{"compound": "PbSnO₃", "space_group": "R3̄, no. 148", "system": "using the CdSnO₃ cell parameters", "method": "PET-OMAD-S (machine-learned potential)", "minimum optical phonon frequency ω_min at the Γ point (imaginary modes negative) [cm⁻¹]": 102.2}
{"compound": "TaW₅", "space_group": "Cmmm, no. 65", "method": "MACE-MPA-0 (machine-learned potential)", "minimum optical phonon frequency ω_min at the Γ point (imaginary modes negative) [cm⁻¹]": 146.2}
{"compound": "MoO2Br2", "space_group": "Cc", "method": "rVV10", "minimum optical phonon frequency ω_min at the Γ point (imaginary modes negative) [cm⁻¹]": 49.10}
{"compound": "Mo₂IrRh", "space_group": "P4/mmm, no. 123", "method": "optB88-vdW", "minimum optical phonon frequency ω_min at the Γ point (imaginary modes negative) [cm⁻¹]": 106.0}
{"compound": "CsAlTe₂", "space_group": "C2, no. 5", "system": "using the CsGaTe₂ cell parameters", "method": "DFT-PBEsol", "minimum optical phonon frequency ω_min at the Γ point (imaginary modes negative) [cm⁻¹]": 20.00, "mean high-frequency relative permittivity": 4.354, "directionally averaged long-wavelength refractive index": 2.087}
{"compound": "LaNaOSe", "space_group": "P4/nmm, no. 129", "method": "optB88-vdW", "minimum optical phonon frequency ω_min at the Γ point (imaginary modes negative) [cm⁻¹]": 71.65}
{"compound": "Ca₄La₄IrRu", "space_group": "I4/mmm, no. 139", "system": "(001) biaxial strain, ε_∥ = +1%, ε_⊥ = 0", "method": "DFT-PBEsol", "minimum optical phonon frequency ω_min at the Γ point (imaginary modes negative) [cm⁻¹]": -37.26}
{"compound": "In₂Ga₃P₄Sb", "space_group": "R3m, no. 160", "system": "-1.6% equibiaxial strain in (0001)", "method": "DFT-r2SCAN", "minimum optical phonon frequency ω_min at the Γ point (imaginary modes negative) [cm⁻¹]": 39.15}